We ran r²SCAN+rVV10 on PrRhSn in P-62m and found that its transport spin polarization (negative if minority spins dominate) is 0.0 %, its r.m.s. velocity on the Fermi surface is 2.99 10⁵ m/s, its smallest principal plasma frequency is 2.63 eV, its resistivity–mean free path product is 20.2 10⁻¹⁶ Ω m², its minimum ρλ over the transport axes is 15.0 10⁻¹⁶ Ω m² and its ρλ figure of merit along the least favorable axis is 24.5 10⁻¹⁶ Ω m².
When Al16N17Ti28 in P3m1, #156 is calculated with DFT (r2SCAN), the transport spin polarization (negative if minority spins dominate) is 0.0 %, the smallest principal plasma frequency is 0.08 eV, the largest principal value of the plasma frequency tensor is 3.75 eV, the resistivity–mean free path product is 20.8 10⁻¹⁶ Ω m², the minimum ρλ over the transport axes is 13.9 10⁻¹⁶ Ω m² and the r.m.s. velocity on the Fermi surface is 3.35 10⁵ m/s.
We ran DFT (r2SCAN) on Pt4Th3 in I-43d, #220 and found that its transport spin polarization (negative if minority spins dominate) is 0.0 %, its smallest principal plasma frequency is 3.12 eV, its largest principal value of the plasma frequency tensor is 3.12 eV, its resistivity–mean free path product is 23.7 10⁻¹⁶ Ω m², its minimum ρλ over the transport axes is 23.7 10⁻¹⁶ Ω m² and its ρλ figure of merit along the least favorable axis is 23.7 10⁻¹⁶ Ω m².
We ran DFT (r2SCAN) on ZrTeI in P3m1 and found that its transport spin polarization (negative if minority spins dominate) is 0.0 %, its smallest principal plasma frequency is 1.67 eV, its largest principal value of the plasma frequency tensor is 4.27 eV, its resistivity–mean free path product is 19.0 10⁻¹⁶ Ω m², its minimum ρλ over the transport axes is 14.0 10⁻¹⁶ Ω m² and its ρλ figure of merit along the least favorable axis is 67.1 10⁻¹⁶ Ω m².
We ran DFT-PBEsol on Ge3Rh2Y3 in Cmcm, #63 and found that its transport spin polarization (negative if minority spins dominate) is 0.0 %.
We ran r²SCAN+rVV10 on Zr2SnSb3 in Pmc21 and found that its transport spin polarization (negative if minority spins dominate) is 0.0 %, its r.m.s. velocity on the Fermi surface is 4.89 10⁵ m/s, its smallest principal plasma frequency is 1.01 eV, its resistivity–mean free path product is 34.3 10⁻¹⁶ Ω m², its minimum ρλ over the transport axes is 22.1 10⁻¹⁶ Ω m² and its ρλ figure of merit along the least favorable axis is 182.8 10⁻¹⁶ Ω m².
We ran r²SCAN+rVV10 on ScHf2Os3Si3 in Amm2 and found that its transport spin polarization (negative if minority spins dominate) is 0.0 %, its r.m.s. velocity on the Fermi surface is 6.15 10⁵ m/s, its smallest principal plasma frequency is 1.62 eV, its resistivity–mean free path product is 19.6 10⁻¹⁶ Ω m², its minimum ρλ over the transport axes is 7.7 10⁻¹⁶ Ω m² and its ρλ figure of merit along the least favorable axis is 93.9 10⁻¹⁶ Ω m².
We ran DFT-PBEsol on NiPTi in Pnma, #62 and found that its transport spin polarization (negative if minority spins dominate) is 0.0 %.
We ran DFT (r2SCAN) on B20 PtAl in P213 and found that its transport spin polarization (negative if minority spins dominate) is 0.0 %.
When orthorhombic molybdenum ditelluride is calculated with r²SCAN+rVV10, the transport spin polarization (negative if minority spins dominate) is 0.0 %, the r.m.s. velocity on the Fermi surface is 2.19 10⁵ m/s, the smallest principal plasma frequency is 0.85 eV, the resistivity–mean free path product is 112.1 10⁻¹⁶ Ω m², the minimum ρλ over the transport axes is 98.6 10⁻¹⁶ Ω m² and the ρλ figure of merit along the least favorable axis is 138.5 10⁻¹⁶ Ω m².
When Ca3Pd in Pnma, #62 is calculated with DFT (r2SCAN), the transport spin polarization (negative if minority spins dominate) is 0.0 %, the smallest principal plasma frequency is 2.34 eV, the largest principal value of the plasma frequency tensor is 2.85 eV, the resistivity–mean free path product is 28.5 10⁻¹⁶ Ω m², the minimum ρλ over the transport axes is 25.0 10⁻¹⁶ Ω m² and the ρλ figure of merit along the least favorable axis is 35.2 10⁻¹⁶ Ω m².
We ran DFT (r2SCAN) on Ba4Pd3Si5 in P-6m2, #187 and found that its transport spin polarization (negative if minority spins dominate) is 0.0 %, its smallest principal plasma frequency is 1.08 eV, its largest principal value of the plasma frequency tensor is 2.50 eV, its resistivity–mean free path product is 30.2 10⁻¹⁶ Ω m², its minimum ρλ over the transport axes is 23.7 10⁻¹⁶ Ω m² and its ρλ figure of merit along the least favorable axis is 66.8 10⁻¹⁶ Ω m².
We ran DFT (r2SCAN) on NbW in Cmme and found that its transport spin polarization (negative if minority spins dominate) is 0.0 %.
When PtY2 in Pnma, #62 is calculated with DFT (r2SCAN), the transport spin polarization (negative if minority spins dominate) is 0.0 %, the smallest principal plasma frequency is 1.76 eV, the largest principal value of the plasma frequency tensor is 3.00 eV, the resistivity–mean free path product is 21.8 10⁻¹⁶ Ω m², the minimum ρλ over the transport axes is 14.8 10⁻¹⁶ Ω m² and the ρλ figure of merit along the least favorable axis is 37.8 10⁻¹⁶ Ω m².
We ran DFT (r2SCAN) on NiPS in P213 and found that its transport spin polarization (negative if minority spins dominate) is 17 %.
We ran DFT (r2SCAN) on Bi2Pd3S2 in C2/m, #12 and found that its transport spin polarization (negative if minority spins dominate) is 0.0 %, its smallest principal plasma frequency is 2.81 eV, its largest principal value of the plasma frequency tensor is 4.10 eV, its resistivity–mean free path product is 24.9 10⁻¹⁶ Ω m², its minimum ρλ over the transport axes is 19.3 10⁻¹⁶ Ω m² and its ρλ figure of merit along the least favorable axis is 39.2 10⁻¹⁶ Ω m².